Computed values

[r2SCAN+U] NbFeEuCaO6 (No. 216): perceptual lightness L* = 45, a* = 4, CIE 1976 b* coordinate = -1, chroma C* = 5
[r²SCAN] corundum (alumina), pair made of substitutional Ti on the Al site and substitutional Ca on the Al site: minimum computed energy of the pair at 3.85 Å relative to the pair at its shortest separation (total charge 0) = 0.34 eV
[r²SCAN] RuYbB4 (No. 55): single-crystal elastic constant C44 = 180 GPa, single-crystal elastic constant C55 = 186 GPa, single-crystal elastic constant C66 = 216 GPa
[r2SCAN+U] PuPtBa2O6 (No. 12): minimum Pu–O interatomic distance = 1.95 Å, minimum Pt–O interatomic distance = 1.97 Å, minimum Ba–O interatomic distance = 2.67 Å
[DD-RSH-CAM] RhSbSe (No. 198), substitutional Cl on the Se site (remark: further charges may be stable): (+/0) defect level above the top of the valence band = 0.96 eV, (+/0) defect level below the bottom of the conduction band = 0.05 eV
[PBEsol] In3Al2ScSe6 (No. 8): calculated density = 5.456 g/cm3, mean nearest-neighbour distance = 2.722 Å, cell length a = 6.526 Å, b = 11.29 Å, length of lattice vector c = 7.877 Å, cell angle beta (conventional cell) = 105.9 deg
[r²SCAN] ordered CdSe0.4Te0.6 (No. 8), substitutional P on the Se site, 1/6 substitution: cell length a = 7.784 Å, b = 22.56 Å, length of lattice vector c = 4.487 Å, average of the 4 shortest interatomic distances from the doping site = 2.509 Å, ΔV/V (per-atom volumes) = -0.982 %
[an estimate of Ce³⁺'s light (r2SCAN+U ΔSCF and a learned potential's force constants, scaled to measurement)] Nb2Sr4Rb3Cs3O12 (No. 12): estimated photon energy of 5d → 4f emission from trivalent cerium = 1.66 eV